DFT results

r²SCAN predicts that La₃Ni₂Si₃ in Cmcm, No. 63 has a net moment of 0.00 μB/atom.
r2SCAN+U predicts that Fe₄O₅ in Cmcm, No. 63 has a net moment of 0.00 μB/atom.
r²SCAN gives CuMn4GaS8 in F-43m a net moment of 1.14 μB/atom.
r²SCAN gives Sc₂NiGeSi in C2/m, No. 12 a net moment of 0.12 μB/atom.
HSE06 gives Zr₆FeIn₅ in Immm, No. 71 a net moment of 0.20 μB/atom.
r²SCAN predicts that YFeO₃ in R3̄c, No. 167 has a net moment of 1.00 μB/atom.
r²SCAN gives Li4Pt21Cu14 in C2/m a net moment of 0.00 μB/atom.
r2SCAN+rVV10 predicts that Cs₈AuIn₈Ga₃ in R3̄c, No. 167 has a net moment of 0.00 μB/atom.
mBEEF predicts that PdCrSe₄ in P2/m, No. 10 (spins ferromagnetic) has a net moment of 0.43 μB/atom.
r²SCAN gives Y₁₂Cu₅Sn in Immm, No. 71 a net moment of 0.00 μB/atom.
r²SCAN predicts that PuNi3-type YNi₃ has a net moment of 0.17 μB/atom. In experiments on it, the saturation moment per atom is 0.03 μB (magnetic measurement).
r²SCAN predicts that VRu2Rh in P4/mmm has a net moment of 0.00 μB/atom.
r2SCAN+U predicts that TiTcO4 in I41md has a net moment of 0.00 μB/atom.
r²SCAN gives KGdPdO3 in C2/m a net moment of 0.00 μB/atom.
HSE06 predicts that MnN₂Se₂ in C2/m, No. 12 (spins 120° spiral) has a net moment of 0.00 μB/atom.
r2SCAN+U+rVV10 gives MnFe₂I₆Br₂ in P3̄, No. 147 a net moment of 0.00 μB/atom.